formula; symmetry; case; method; lowest zone-centre optic mode frequency (negative when imaginary) [cm^-1]
Zr4C3N; P4/mmm; -; PET-MAD-S 1.6 (machine-learned potential); 135.8
Mo2RhCo; Pmmm; uniaxial strain ∥ [001]: +2.4%; r2SCAN; 136.8